Simulation summary

r2SCAN+rVV10 run on hexagonal BN, temperature: 600 K finished: median group velocity vg of the heat carriers in the direction of maximum thermal conductivity = 9.8 km s⁻¹, median phonon lifetime (heat-carrying modes, κ_max direction) = 2.6 ps
r²SCAN run on C1 N1 in #58, temperature: 600 K finished: median group velocity vg of the heat carriers in the direction of maximum thermal conductivity = 7.7 km s⁻¹, median phonon lifetime (heat-carrying modes, κ_max direction) = 5.1 ps
r²SCAN run on B1 Cl2 O3 Rb1 Zn2 in #155, temperature: 300 K finished: median speed of heat-carrying phonons = 1.7 km s⁻¹
r²SCAN run on Al2 As2 Ga2 O9 in #55, temperature: 600 K finished: median speed of heat-carrying phonons = 3.5 km s⁻¹
r2SCAN+rVV10 run on Cr1 Mo2 S2 Se4 in #7, temperature: 600 K finished: median group velocity vg of the heat carriers in the direction of maximum thermal conductivity = 2.7 km s⁻¹, median phonon lifetime (heat-carrying modes, κ_max direction) = 14 ps
r²SCAN run on olivine-type MgAl2S4, temperature: 300 K finished: median group velocity vg of the heat carriers in the direction of maximum thermal conductivity = 2.9 km s⁻¹, median phonon lifetime (heat-carrying modes, κ_max direction) = 8.4 ps
r2SCAN+rVV10 run on WSe2 in P63mc, at 300 K finished: median group velocity vg of the heat carriers in the direction of maximum thermal conductivity = 2.3 km s⁻¹, median phonon lifetime (heat-carrying modes, κ_max direction) = 49 ps
r2SCAN+U run on Ag1 Al1 F6 Ni1 in #163, temperature: 300 K finished: v_median of heat carriers along the axis of smallest κ = 1.3 km s⁻¹, median lifetime of heat-carrying phonons along the direction of lowest thermal conductivity = 4.6 ps
r2SCAN+rVV10 run on Ba2Bi2O2Te3 in C2/m, at 300 K finished: v_median of heat carriers along the axis of smallest κ = 0.99 km s⁻¹, median lifetime of heat-carrying phonons along the direction of lowest thermal conductivity = 16 ps
r²SCAN run on O5 P2 in #43, temperature: 600 K finished: median group velocity vg of the heat carriers in the direction of maximum thermal conductivity = 2.4 km s⁻¹
r2SCAN+rVV10 run on Pt2 Se6 Sn1 in #12, temperature: 600 K finished: median group velocity vg of the heat carriers in the direction of maximum thermal conductivity = 2.1 km s⁻¹, median phonon lifetime (heat-carrying modes, κ_max direction) = 15 ps
r2SCAN+rVV10 run on hexagonal antiperovskite Ba3BiN, temperature: 300 K finished: v_median of heat carriers along the axis of smallest κ = 1.1 km s⁻¹, median lifetime of heat-carrying phonons along the direction of lowest thermal conductivity = 8.8 ps
r²SCAN run on Ba1 O3 Pt1 in #186, temperature: 600 K finished: v_median of heat carriers along the axis of smallest κ = 1.5 km s⁻¹, median lifetime of heat-carrying phonons along the direction of lowest thermal conductivity = 4.2 ps
r2SCAN+rVV10 run on Ag2 Bi1 In1 S4 in #31, temperature: 300 K finished: v_median of heat carriers along the axis of smallest κ = 0.89 km s⁻¹, median lifetime of heat-carrying phonons along the direction of lowest thermal conductivity = 8.2 ps
r²SCAN run on Al2 B2 O7 Sr1 in #167, temperature: 300 K finished: median speed of heat-carrying phonons = 2.8 km s⁻¹
r2SCAN+rVV10 run on Br4 Nb1 in #12, temperature: 600 K finished: v_median of heat carriers along the axis of smallest κ = 1.0 km s⁻¹, median lifetime of heat-carrying phonons along the direction of lowest thermal conductivity = 5.4 ps